Computed values

DFT (PBE) predicts that PtCuAl4 (P4/mmm) has a volume of the unit cell (6 atoms) of 102.8 Å³. MACE-MPA-0 (machine-learned potential) gives cubic CoNiCuAl (F-43m) a volume of the unit cell (Z = 4) of 185.9 Å³. SevenNet-0 (machine-learned potential) gives cubic CoRu2 (Fm-3m) a volume of the unit cell (Z = 4) of 166.5 Å³. MACE-MPA-0 (machine-learned potential) predicts that orthorhombic Ti2N (Fddd) has a volume of the unit cell of 308.8 Å³ and a number of atoms in the cell of 24. r2SCAN meta-GGA predicts that SnCdS2 (P4/mmm) has a volume of the unit cell (Z = 1) of 89.16 Å³. r²SCAN+rVV10 gives orthorhombic YBiSe3 (Pnma) a volume of the unit cell (20 atoms) of 525.6 Å³. HSE06+D3 predicts that C18H16Cl2N4O2Te2 (P-1) has a volume of the unit cell of 541.1 Å³ and a number of atoms in the cell of 44. r2SCAN meta-GGA gives orthorhombic ordered Cs0.5Rb1.5Te0.5Se0.5 (I2_12_12_1) a volume of the unit cell (24 atoms) of 1189 Å³.